Calculated properties

monoclinic C$_{6}$Br$_{2}$F$_{4}$ (P2$_{1}$/c); r²SCAN+rVV10 shifted to the HSE06 gap; long-wavelength refractive index: 1.76; electronic dielectric constant: 3.09; refractive index at 589 nm: 1.80; long-wavelength Δn: 0.222; double refraction for 589 nm light: 0.243; ν$_{d}$: 26